## amorphous In51Ga32Al17 oxide
r²SCAN+rVV10 results
remark: a learned potential made the glass
300 K min. thermal conductivity (Cahill-Pohl): 0.97 W/mK
high-temperature minimum thermal conductivity (Cahill model): 1.1 W/mK
longitudinal acoustic velocity: 5.23 km s⁻¹
transverse speed of sound: 2.67 km s⁻¹

## As1 Cs1 Sr1 in Pnma, no. 62
r²SCAN+rVV10 results
energy separation between the two highest valence bands: 0.00 eV